Simulation summary

We ran r2SCAN+U on SrLaCoRuO6 (space group Pc) and found that its electric field gradient (EFG) V_zz at ruthenium nuclei is 1.15 ×10²¹ V/m², its asymmetry parameter of the electric field gradient at Ru is 0.18, its absolute value of the nuclear quadrupole coupling constant of ruthenium is 12.8 MHz and its maximum ruthenium nuclear quadrupole resonance (NQR) frequency is 3.82 MHz.

When BaZnSn (space group P-6m2) is calculated with r2SCAN meta-GGA, the nearest-neighbour Zn–Sn distance is 2.69 Å and the nearest-neighbour Ba–Zn distance is 3.69 Å.

We ran r2SCAN with spin–orbit coupling on free holes in Ca2BiO2(AsO4) (space group Cmc2_1) (remark: The holes are so heavy that they may hop rather than move in bands, which the calculation assumes) and found that its Seebeck coefficient S at T = 600 K and doping concentration 1e+18 cm⁻³ is 787 μV/K, its Seebeck coefficient S at T = 600 K and doping concentration 1e+19 cm⁻³ is 588 μV/K, its Seebeck coefficient S at T = 600 K and doping concentration 1e+20 cm⁻³ is 390 μV/K and its Seebeck coefficient S at T = 600 K and doping concentration 1e+21 cm⁻³ is 187 μV/K.

We ran PET-OMat-S (machine-learned potential) on Cu2CoGeTe4 (space group I-42m) (remark: not the ground state) and found that its isotropic shear modulus μ (Hill approximation) is 13.82 GPa, its modulus of elasticity (Hill average) is 36.91 GPa, its elastic stiffness coefficient c11 is 51.64 GPa, its elastic stiffness coefficient c12 is 33.58 GPa, its elastic stiffness coefficient c13 is 30.28 GPa and its elastic stiffness coefficient c33 is 45.38 GPa.

When YSc2In3Te4S2 (space group C2) is calculated with MACE-MPA-0 (machine-learned potential) (remark: doubtful: the cell and its end members may not have kept one structure), the energy of mixing ΔE_mix (reference states: YSc2In3Te6 and YSc2In3S6, both in space group C2/m) is 1.364 meV per atom.

When MgZnSe2 (space group P-4m2) (carriers: electrons) is calculated with PBEsol, with the gap widened to HSE06's, the electronic dielectric constant with a scissor shift to the HSE06 band gap is 5.0 and the static dielectric constant with the band gap corrected to the HSE06 value is 7.8.

We ran r2SCAN meta-GGA on FePd2 (space group I4/mmm) and found that its interband ε_2 at 3 eV is 13 and its interband ε_2 at 5 eV is 5.2.

When SrNiSn2Si (space group I4mm) is calculated with PET-OMat-S (machine-learned potential), the bulk modulus is 65 GPa.

We ran DD-RSH-CAM on a carbon vacancy (V_C) in rhombohedral B4C (Wyckoff position 3a (0, 0, 0)) and found that its E(-/0) - E_VBM is 1.66 eV, its E_CBM - E(-/0) is 1.01 eV, its E(2-/-) - E_VBM is 2.53 eV and its E_CBM - E(2-/-) is 0.13 eV.

When Li2Ga2Se3Te (space group C2) is calculated with EV93, the CBM effective mass is 0.35 mₑ.

When Ti2Co3In (space group P4/mmm) is calculated with r2SCAN meta-GGA, the nearest-neighbour Ti–Co distance is 2.51 Å and the nearest-neighbour Co–In distance is 2.78 Å.

We ran RS-DDH on C10HgMn2O10 (space group P-1) (+4.5% isotropic strain within the (010) plane) and found that its calculated minimum direct band gap is 5.006 eV.